PBE+U predicts that Ag4FeSbO6 [C2/c] has a unit-cell volume (Z = 4) of 709.4 Å³.
r2SCAN meta-GGA predicts that LiFe3Ni3SiP3 [P-6m2] has a volume of the unit cell of 128.7 Å³ and a number of atoms in the cell of 11.
r2SCAN meta-GGA gives PtAg$_{5}$ [P2/m, monoclinic] a volume of the conventional unit cell (6 atoms) of 101.0 Å³.
PET-OMAD-S (machine-learned potential) predicts that Na$_{2}$Ca$_{3}$Te$_{4}$ [P-43m, cubic] has a volume of the conventional unit cell (9 atoms) of 365.4 Å³ and a volume per atom of 40.60 Å³.
r2SCAN meta-GGA predicts that CuAgO [Cmme] has a volume of the unit cell (Z = 4) of 181.9 Å³.
r2SCAN meta-GGA gives CoPt2Cu3 [Cmcm] (remark: doubtful) a cell volume of 311.9 Å³ and a number of atoms in the cell of 24.
DFT-LDA gives Nb$_{2}$SSe$_{2}$Te [P3m1, trigonal] a cell volume V of 126.5 Å³ and a number of atoms in the cell of 6.
PET-MAD-S 1.6+D3(BJ) (machine-learned potential) predicts that W2MoS5Se [Cm] has a cell volume V of 329.0 Å³, a number of formula units Z of 2 and a volume per atom of 18.28 Å³.
r2SCAN meta-GGA gives Ti$_{3}$VC$_{2}$N$_{2}$ [R-3m, rhombohedral] a unit-cell volume (hexagonal axes) of 228.6 Å³ and a number of formula units Z of 3.
PET-MAD-S 1.6 (machine-learned potential) predicts that YZn$_{2}$Ga$_{2}$ [P4/nmm, tetragonal] has a unit-cell volume (10 atoms) of 178.8 Å³ and a volume per atom of 17.88 Å³.
DFT (PBE) gives RbBiO3 [R-3] a volume of the conventional unit cell (hexagonal axes) of 577.8 Å³ and a number of atoms in the cell of 30.
r2SCAN+rVV10 gives Pr$_{2}$N [R-3m, rhombohedral] a volume of the unit cell (hexagonal axes, 9 atoms) of 224.7 Å³.
r2SCAN meta-GGA gives SrAgIO$_{6}$ [P312, trigonal] a volume of the unit cell of 132.9 Å³ and a number of atoms in the cell of 9.
HSE06 hybrid DFT gives TaNbWSi$_{6}$ [P2, monoclinic] a cell volume of 126.2 Å³ and a number of atoms in the cell of 9.
r2SCAN meta-GGA predicts that Ni$_{3}$In$_{2}$Bi$_{2}$ [C2/m, monoclinic] has a unit-cell volume of 274.0 Å³, a number of formula units Z of 2 and a volume per atom of 19.57 Å³.
DFT (PBE) gives NaAgClI [P4/mmm, tetragonal] a volume of the conventional unit cell (4 atoms) of 112.0 Å³ and a volume per atom of 28.00 Å³.
r2SCAN meta-GGA gives Si$_{6}$Ge$_{5}$C [P31m, trigonal] a unit-cell volume (Z = 1) of 227.7 Å³.
PBE+D3 gives Sr2CuO3 [Immm] a volume of the unit cell (Z = 2) of 177.8 Å³.
r2SCAN+U gives RbCoF$_{4}$ [P4/mbm, tetragonal] a cell volume V of 180.2 Å³, a number of atoms in the cell of 12 and a volume per atom of 15.02 Å³.
HSE12 gives BeMg$_{3}$TeS$_{3}$ [R3m, rhombohedral] a unit cell volume (hexagonal axes, 24 atoms) of 541.6 Å³.
DFT (PBEsol) predicts that Ba$_{2}$AgAu$_{4}$Sb$_{3}$ [P-4m2, tetragonal] has a unit cell volume (Z = 1) of 251.2 Å³ and a volume per atom of 25.12 Å³.
HSE06 hybrid DFT gives B3 quicklime a unit cell volume of 141.7 Å³ and a number of formula units Z of 4.
PET-OMat-S (machine-learned potential) predicts that FePt5 [C2/m] has a unit cell volume (Z = 2) of 181.8 Å³.
DFT (PBEsol) predicts that CuCdZnTe$_{3}$ [P-3m1, trigonal] has a cell volume V of 332.5 Å³, a number of atoms in the cell of 12 and a volume per atom of 27.71 Å³.